Simulation summary

According to r²SCAN, PdNiGe (P4/nmm, tetragonal) (+0.75% isotropic strain within the (110) plane) has a strain normal to the (110) plane of -0.632 %.